Simulation summary

- orthorhombic Nb2Ru3IrCo2 (space group #25): DFT-PBEsol unit cell volume 107.8 Å³, number of atoms in the cell 8
- orthorhombic CS2 (carbon disulfide) (space group #60): PET-OMat-S+D3(BJ) (machine-learned potential) cell volume 313.3 Å³, number of formula units Z 4, volume per atom 26.11 Å³
- cubic InCdF3 (space group #221): DFT (LDA) unit cell volume (5 atoms) 80.34 Å³
- monoclinic BaCaSi4 (space group #10): WC cell volume V (6 atoms) 138.5 Å³
- cubic Na6OTe2 (space group #225): DFT-r2SCAN conventional cell volume (36 atoms) 891.2 Å³
- orthorhombic BaSn (space group #63): DFT-r2SCAN volume of the unit cell (8 atoms) 319.6 Å³
- monoclinic CsAlO2 (cesium aluminate) (space group #10): r²SCAN0 volume of the conventional unit cell 276.8 Å³, number of atoms in the cell 16
- monoclinic AgCd5Cl12 (space group #12): r²SCAN+rVV10 unit cell volume 882.7 Å³, number of atoms in the cell 36
- cubic Be4Se3O (space group #215): DFT-HSE06 cell volume V (Z = 1) 111.8 Å³, volume per atom 13.98 Å³
- rhombohedral bismuth selenide (space group #166): PET-OMAD-S+D3(BJ) (machine-learned potential) unit-cell volume (hexagonal axes) 398.5 Å³, number of formula units Z 3
- tetragonal ScNiC2 (space group #129): DFT-r2SCAN unit cell volume (Z = 2) 81.28 Å³
- rhombohedral Lu6TeS12 (space group #148): DFT-r2SCAN unit-cell volume (hexagonal axes, 57 atoms) 1292 Å³
- trigonal CsAu3S2 (space group #164): DFT-r2SCAN cell volume V (6 atoms) 180.3 Å³
- tetragonal ZrCrN (space group #129): DFT-HSE06 unit cell volume 71.74 Å³, number of atoms in the cell 6
- cubic SrMoO3 (space group Pm-3m): PBEsol+U unit cell volume (5 atoms) 62.32 Å³
- tetragonal Mn2Rh4AlSi (space group #123): DFT-r2SCAN unit cell volume 106.6 Å³, number of atoms in the cell 8
- cubic lead hafnate (space group #221): revTPSS unit-cell volume 70.34 Å³, number of formula units Z 1, volume per atom 14.07 Å³
- monoclinic Sc2Te3 (scandium(III) telluride) (space group #15): DFT-PBEsol cell volume V 574.1 Å³, number of formula units Z 4, volume per atom 28.71 Å³
- defect stannite zinc indium selenide: PET-MAD-S 1.6 (machine-learned potential) cell volume V (14 atoms) 385.7 Å³, volume per atom 27.55 Å³
- TiSi2C2Sn (space group P3m1): PET-OMat-S (machine-learned potential) conventional cell volume 86.60 Å³, number of atoms in the cell 6
- triclinic SnSF2 (space group #2): r²SCAN+rVV10 unit cell volume 1542 Å³, number of atoms in the cell 80
- tetragonal MnCu2Ga (space group #123): DFT-r2SCAN (remark: not the ground state) cell volume V (Z = 1) 52.00 Å³
- cubic TiTaCoNi (space group #216): DFT-r2SCAN conventional cell volume (Z = 4) 222.7 Å³
- Ba4Li3AgCu4As8 (space group I-42m): DFT-PBEsol cell volume (40 atoms) 810.6 Å³
- hexagonal Er3Cr7BC (space group #194): DFT-PBE unit cell volume (24 atoms) 336.7 Å³
- trigonal VSnS2Se2 (space group #164): DFT (LDA) volume of the unit cell 120.6 Å³, number of atoms in the cell 6
- NdO(NO3) (space group Pcca): r²SCAN+rVV10 volume of the conventional unit cell (Z = 4) 293.5 Å³
- In4PAs3 (space group R3m): PET-OMAD-S (machine-learned potential) cell volume V (hexagonal axes, 24 atoms) 660.6 Å³
- orthorhombic Sr2PtO3 (space group #71): DFT-HSE06 volume of the conventional unit cell (Z = 2) 182.4 Å³
- tetragonal CoV4Te4 (space group #87): DFT-PBEsol unit cell volume 340.9 Å³, number of atoms in the cell 18
- tetragonal BaPrAlO4 (space group #107): SevenNet-l3i5 (machine-learned potential) (remark: doubtful: it relaxed to a cell whose proportions differ from the given one's by over 8%) conventional cell volume (Z = 2) 196.8 Å³, volume per atom 14.06 Å³
- PbZn3S4 (space group P-43m): DFT-PBEsol unit cell volume (Z = 1) 180.5 Å³